Computed values

- infinite-layer SrCuO2 (P4/mmm), at 600 K: r2SCAN median free path (heat carriers) 5.9 nm, median speed (heat carriers) 3.0 km/s, median lifetime (heat carriers) 2.2 ps
- gallium niobate (GaNbO<sub>4</sub>) (C2/m), T = 600 K: r2SCAN median free path (heat carriers) 18 nm, median speed (heat carriers) 3.3 km/s, median lifetime (heat carriers) 4.4 ps
- CaCuO<sub>7</sub>P<sub>2</sub> (P2<sub>1</sub>/c), T = 600 K: r2SCAN median free path (heat carriers) 8.7 nm, median speed (heat carriers) 3.1 km/s, median lifetime (heat carriers) 2.3 ps
- As<sub>2</sub>Ba<sub>2</sub>Mn (Ibam), T = 300 K: r2SCAN+rVV10 median free path (heat carriers) 25 nm, median speed (heat carriers) 1.8 km/s, median lifetime (heat carriers) 11 ps
- AgO<sub>14</sub>P<sub>4</sub>Ru<sub>2</sub> (P-1), T = 600 K: r2SCAN median free path (heat carriers) 1.4 nm, median speed (heat carriers) 2.1 km/s, median lifetime (heat carriers) 0.66 ps
- tetradymite (Bi14Te13S8) (R-3), at 300 K: r2SCAN+rVV10 median free path (heat carriers) 67 nm, median speed (heat carriers) 1.5 km/s, median lifetime (heat carriers) 37 ps
- demicheleite-(Cl) (bismuth sulfochloride), T = 300 K: r2SCAN+rVV10 median free path (heat carriers) 14 nm, median speed (heat carriers) 1.5 km/s, median lifetime (heat carriers) 10 ps
- GeLa<sub>2</sub>S<sub>5</sub> (P2<sub>1</sub>/c), T = 600 K: r2SCAN median free path (heat carriers) 18 nm, median speed (heat carriers) 2.4 km/s, median lifetime (heat carriers) 5.8 ps
- BNd<sub>3</sub>O<sub>9</sub>W (P6<sub>3</sub>), T = 600 K: r2SCAN median free path (heat carriers) 13 nm, median speed (heat carriers) 2.7 km/s, median lifetime (heat carriers) 4.4 ps
- Cs2Sn2O3 (Pnma), at 300 K: r2SCAN+rVV10 median free path (heat carriers) 20 nm, median speed (heat carriers) 1.5 km/s, median lifetime (heat carriers) 14 ps
- CdInSbTe (R3m), T = 600 K: r2SCAN+rVV10 median free path (heat carriers) 44 nm, median speed (heat carriers) 1.7 km/s, median lifetime (heat carriers) 21 ps
- MnNaO<sub>6</sub>Si<sub>2</sub> (C2/c), T = 300 K: r2SCAN+U median free path (heat carriers) 37 nm, median speed (heat carriers) 4.0 km/s, median lifetime (heat carriers) 8.3 ps